[r²SCAN+U] Cs4PbNp3O12 in Im-3m: volume of the unit cell (Z = 2) = 696.8 Å³
[r2SCAN] Co7Ni2 in P-31m: unit cell volume (Z = 1) = 95.94 Å³
[r²SCAN+rVV10] 2H-gallium antimonide: unit cell volume = 113.8 Å³, number of atoms in the cell = 4, volume per atom = 28.44 Å³
[SevenNet-l3i5 (machine-learned potential)] AgAuAl in R3m: volume of the conventional unit cell (hexagonal axes) = 155.6 Å³, number of formula units Z = 3
[r2SCAN] Y2ScAl2InN6 in C2/m: volume of the conventional unit cell = 283.7 Å³, number of formula units Z = 2
[r2SCAN] MgHf2Ni4Al in P-31m: volume of the unit cell (24 atoms) = 348.9 Å³
[WC] Zr2Cu2GeSiSb2 in P-4m2: unit cell volume = 146.3 Å³, number of atoms in the cell = 8
[PBE+D3(BJ)] MoWSe4 in P-3m1: volume of the unit cell = 237.6 Å³, number of atoms in the cell = 12
[r2SCAN] CaTaNO2 in Imma: cell volume = 257.4 Å³, number of atoms in the cell = 20
[MACE-MPA-0 (machine-learned potential)] V7Co6 in R-3m: volume of the unit cell (hexagonal axes, 39 atoms) = 464.6 Å³, volume per atom = 11.91 Å³
[PBEsol] TlIn(OH)4 in C2: unit-cell volume = 231.8 Å³, number of formula units Z = 2
[r2SCAN] cobalt metasilicate orthopyroxene: unit cell volume = 844.0 Å³, number of formula units Z = 16
[MS0] MgCdSe2 in P-4m2: unit cell volume (8 atoms) = 220.9 Å³
[r²SCAN+rVV10] BaPtCd in F-43m: volume of the conventional unit cell (Z = 4) = 357.7 Å³
[r²SCAN+U] Ar2BiMoF6 in Fm-3m: volume of the conventional unit cell = 666.4 Å³, number of formula units Z = 4
[HSEsol] Mg8Zn3GaSe12 in Cm: unit cell volume (Z = 4) = 2394 Å³
[r²SCANh] AlTi2O5 in Cmcm: volume of the conventional unit cell = 344.0 Å³, number of formula units Z = 4
[PBEsol] PdTl2Br4Cl2 in I4/mmm: volume of the unit cell (18 atoms) = 492.2 Å³
[PET-OMAD-S (machine-learned potential)] SrAgAlGa5 in P4mm: unit-cell volume = 161.0 Å³, number of formula units Z = 1
[r2SCAN] CdIn4As4S in R3m: unit-cell volume (hexagonal axes, Z = 3) = 838.6 Å³, volume per atom = 27.95 Å³
[r²SCAN+U] CoIn2GeO6 in R3: volume of the unit cell (hexagonal axes) = 334.2 Å³, number of atoms in the cell = 30
[r2SCAN] Tc2Be in I4/mcm: conventional cell volume (Z = 4) = 142.4 Å³, volume per atom = 11.87 Å³
[PET-OMat-S (machine-learned potential)] Bi2InSbSe6 in Pm: unit cell volume = 304.6 Å³, number of atoms in the cell = 10, volume per atom = 30.46 Å³
[SevenNet-0 (machine-learned potential)] Cu2HPSe4 in P1: unit cell volume = 160.2 Å³, number of atoms in the cell = 8